cubic LiEu2(CN2)Br3 [Fd-3m, cubic]; r²SCAN; Pugh's ratio B/G: 2.62; speed of sound (longitudinal): 3.52 km s⁻¹; shear-wave speed c_s: 1.77 km s⁻¹; average sound velocity: 1.99 km s⁻¹; θ_D: 214 K; minimum lattice contribution to the thermal conductivity: 0.51 W/(m·K)